MnCaBaO$_4$ (I4mm, no. 107) by MACE-MPA-0 (machine-learned potential) => atomic volume 14.1 Å3/atom
CaAl$_2$S$_4$ (calcium thioaluminate) (R-3m, no. 166), +1.5% shear strain between [1-100] and [0001] by vdW-DF3-opt2 => energy relative to the unstrained structure 0.228 meV atom⁻¹, τ$_{shear}$ 0.221 GPa
Mg2HgTe3 (Cc) by r2SCAN => atomic volume 34.3 Å3/atom
GdV$_x$Al$_{1-x}$O$_3$ (x = 0.375) (Pnma, no. 62), random solid solution by HSE06 => computed energy band gap 2.76 eV